First-principles data

Crystal, Space group, System, Theory, Lowest optical-branch frequency at the BZ center (negative for an imaginary mode) [cm^-1]
Ti3TaGa2N2, P3m1, -, DFT (PBEsol), 82.96
Al2S2ClBr, Cm, +2.4% biaxial strain in the (010) plane, rVV10, 48.97
W4Cu, I4/m, -, EAM (force field), 126.6
VFeIrPt, Pmmm, -, MACE-MPA-0 (machine-learned potential), 100.0
Sr2CaPbTe4, P2/m, "ε_[001] = +1.5%, uniaxial", MACE-MPA-0 (machine-learned potential), 42.64
ZrGa2, P6/mmm, shear strain of +1.5% between the [0001] and [11-20] directions, SOGGA, 45.20
Bi3GaSe6, R3m, -, GFN1-xTB (tight binding), 12.34
BiAlPAs, Cc, -, DFT (LDA), 49.11